First-principles data

CuHg₂InSe₄ in Cm; the study of doping limits (r²SCAN, against HSE06's band edges); n-type doping limit below the conduction-band bottom: -0.421 eV; p-type doping limit above the valence-band top: 0.33 eV
Y₃Si₆N₁₁ in P4bm; the study of doping limits (r²SCAN, against HSE06's band edges); n-type doping limit below the conduction-band bottom: 0.78 eV; p-type doping limit above the valence-band top: 1.14 eV